Formula; Space group; Theory; Result
hexagonal Mn3SnO8; P63mc, No. 186; r2SCAN+U; "elastic tensor component C11 288 GPa; elastic tensor component C12 92.6 GPa; elastic tensor component C13 88.6 GPa; elastic tensor component C33 203 GPa; elastic tensor component C44 61.1 GPa"
CsTiBr3; C2/m; r2SCAN+U+rVV10; "elastic tensor component C44 3.2 GPa; elastic tensor component C55 3.1 GPa; elastic tensor component C66 11.1 GPa; elastic tensor component C15 -0.2 GPa; elastic tensor component C25 0.1 GPa; elastic tensor component C35 0.8 GPa"
tetragonal Y3VPd12; P4/mmm, No. 123; DFT-r2SCAN; "elastic tensor component C11 208 GPa; elastic tensor component C12 113 GPa; elastic tensor component C13 115 GPa; elastic tensor component C33 208 GPa; elastic tensor component C44 76.6 GPa; elastic tensor component C66 77.7 GPa"
MnHfO3; R-3; r2SCAN+U; elastic tensor component C15 -3.4 GPa
tetragonal Ba5Rh2Ag; I4/mcm, No. 140; DFT-r2SCAN; "elastic tensor component C11 33.9 GPa; elastic tensor component C12 15.8 GPa; elastic tensor component C13 18.1 GPa; elastic tensor component C33 25.7 GPa; elastic tensor component C44 5.9 GPa; elastic tensor component C66 5.2 GPa"
La3GeP; Pmmn; r2SCAN+rVV10; "elastic tensor component C44 14.2 GPa; elastic tensor component C55 36.9 GPa; elastic tensor component C66 32.5 GPa"
Ba3IrAu; P21/m; DFT-r2SCAN; elastic tensor component C46 1.4 GPa
Sc4NiZn3; P4/mmm; DFT-r2SCAN; "elastic tensor component C11 132 GPa; elastic tensor component C12 68.1 GPa; elastic tensor component C13 71.1 GPa; elastic tensor component C33 122 GPa; elastic tensor component C44 62.8 GPa; elastic tensor component C66 68.1 GPa"
monoclinic C2H6ClCuN7; P21/c, No. 14; r2SCAN+rVV10; "elastic tensor component C11 30.2 GPa; elastic tensor component C12 9.1 GPa; elastic tensor component C13 12.1 GPa; elastic tensor component C22 24.9 GPa; elastic tensor component C23 12.9 GPa; elastic tensor component C33 29.8 GPa"
hexagonal Ca3PdSn3Ge2; P-62m, No. 189; DFT-r2SCAN; "elastic tensor component C11 84.7 GPa; elastic tensor component C12 63.5 GPa; elastic tensor component C13 30.7 GPa; elastic tensor component C33 121 GPa; elastic tensor component C44 32.4 GPa"
LaPtGe2; Cmcm; DFT-r2SCAN; "elastic tensor component C11 154 GPa; elastic tensor component C12 82.2 GPa; elastic tensor component C13 63.3 GPa; elastic tensor component C22 179 GPa; elastic tensor component C23 82.5 GPa; elastic tensor component C33 174 GPa"
trigonal SrCaZn2In2; P-3m1, No. 164; DFT-r2SCAN; "elastic tensor component C11 116 GPa; elastic tensor component C12 25.0 GPa; elastic tensor component C13 15.6 GPa; elastic tensor component C33 64.1 GPa; elastic tensor component C44 25.6 GPa; elastic tensor component C14 1.5 GPa"